Computed values

Formula & Space group & Theory & Refr. index & Birefringence Δn & measured \\
\hline
RhPSe & No. 198 & r²SCAN, of the electrons alone, at long wavelengths & 4.179 & 0.000 & - \\
Li6UO6 & R-3m & r²SCAN, of the electrons alone, at long wavelengths & 1.743 & 0.065 & - \\
YB$_3$O$_6$ (yttrium metaborate) & No. 5 & PBEsol, of the electrons alone, at long wavelengths & 1.667 & 0.129 & - \\
VMgLiO$_4$ & No. 63 & r²SCAN, of the electrons alone, at long wavelengths & 1.847 & 0.021 & - \\
BeB$_2$Se$_4$ & No. 84 & r²SCAN, of the electrons alone & 1.916 & 0.292 & - \\
BaBe$_2$P$_2$O$_8$ & No. 15 & r²SCAN, of the electrons alone, at long wavelengths & 1.621 & 0.010 & BaBe2P2O8 (minjiangite, P6/mmm): refractive index 1.602 (single crystal, at 589 nm, along c) \\
P$_4$N$_4$Br$_8$ & No. 82 & r²SCAN, of the electrons alone & 1.800 & 0.045 & P4N4Br8 (Pnma): refractive index 1.812 (single crystal, greatest principal value) \\
double perovskite MoZnBa$_2$O$_6$ & - & r²SCAN, of the electrons alone, at long wavelengths & 2.219 & 0.000 & - \\
Na$_2$TeO$_3$ (disodium tellurite) & No. 9 & r²SCAN, of the electrons alone, at long wavelengths & 1.809 & 0.108 & - \\
SrLiBr$_3$ & No. 161 & r²SCAN, of the electrons alone, at long wavelengths & 1.731 & 0.010 & - \\
GaF$_3$ (gallium trifluoride) & No. 167 & r²SCAN, of the electrons alone, at long wavelengths & 1.492 & 0.009 & refractive index 1.457 (at 589 nm) \\
InCsF$_4$ & No. 127 & r²SCAN, of the electrons alone, at long wavelengths & 1.497 & 0.003 & - \\
KTeO3 & Fm-3m & r²SCAN, of the electrons alone, at long wavelengths & 2.785 & 0.000 & - \\
PbHgO2 & R-3m & r²SCAN, of the electrons alone, at long wavelengths & 2.343 & 0.269 & - \\
KNbMoO6 & P1 & r²SCAN, of the electrons alone, at long wavelengths & 2.081 & 0.103 & - \\
Zn$_3$NaRb$_2$P$_3$ & No. 189 & r²SCAN, of the electrons alone & 2.669 & 0.820 & - \\